Simulation summary

compound; space group; system; theory; remark; formation energy with Fermi level in mid gap [eV]
AgMg2AlTe4; I-42m, #121; vanadium-on-Mg substitution, in the growth that favours it most; r2SCAN+rVV10 with HSE06 band edges; further charges may be stable; 1.09
SrAl2Se4; Cccm, #66; Mg-on-Al substitution (Mg_Al), in the growth that favours it most; r2SCAN+rVV10 with HSE06 band edges; -; -0.01
Ba3Sb2S7; C2/c, #15; H interstitial (H_i), in the growth that favours it most; r2SCAN+rVV10 with HSE06 band edges; -; 1.14
MgPdPt2O6; Cmmm, #65; Mg-site vacancy (V_Mg), in equilibrium with the phases into which the crystal would decompose; r2SCAN with HSE06 band edges; further charges may be stable; 2.49